Calculated properties

Compound & Space group & Functional & Result \\
\hline
tetragonal Cu2PtSc & P4/mmm, no. 123 & r2SCAN & unit cell volume (4 atoms) 58.52 Å³ \\
monoclinic Zn3CuO4 & Pm, no. 6 & MACE-MPA-0 (machine-learned potential) & unit cell volume 98.42 Å³; number of formula units Z 1 \\
Li2Mn3I8 & R-3m & r2SCAN+rVV10 & unit cell volume (hexagonal axes, 39 atoms) 1279 Å³ \\
hexagonal TiCaGe3O9 & P-6c2, no. 188 & r2SCAN+rVV10 & unit cell volume (28 atoms) 378.8 Å³; volume per atom 13.53 Å³ \\
tetragonal Ag2Au2La & I4/mmm, no. 139 & HSE06 & unit cell volume (10 atoms) 224.2 Å³ \\
monoclinic Zn3Pt2 & C2/m, no. 12 & r2SCAN & unit cell volume 142.9 Å³; number of formula units Z 2; volume per atom 14.29 Å³ \\
ε-TiH2 & I4/mmm & r2SCAN+rVV10 & unit cell volume 42.47 Å³; number of atoms in the cell 6; volume per atom 7.078 Å³ \\
La3AlTl3Sn2 & Cm & SevenNet-0 (machine-learned potential) & unit cell volume 539.1 Å³; number of formula units Z 2; volume per atom 29.95 Å³ \\